compound  space group  theory  result
AlB2  P6/mmm  GGA-PBEsol  conventional cell volume 25.44 Å³; number of formula units Z 1
TiCo4Ag3  I4/mmm  PET-OMat-S (machine-learned potential)  unit-cell volume (Z = 2) 224.1 Å³
Al2TiO5  C2/c  r²SCAN  conventional cell volume 1470 Å³; number of formula units Z 20; volume per atom 9.190 Å³
LiYS2  R-3m  PET-OMat-S (machine-learned potential)  volume of the conventional unit cell (hexagonal axes) 244.9 Å³; number of atoms in the cell 12; volume per atom 20.40 Å³
NaSc(SeO3)2  Pnma  HSE06+D3  unit cell volume (Z = 4) 554.0 Å³
Pb6SnS7  R-3m  GGA-PBE  unit cell volume (hexagonal axes) 1126 Å³; number of formula units Z 3
C6H12N2O4Sn  C2/c  rVV10  unit cell volume (Z = 4) 950.9 Å³; volume per atom 9.509 Å³
Au3Ag4In2  C2/m  r²SCAN  cell volume (Z = 2) 328.6 Å³; volume per atom 18.25 Å³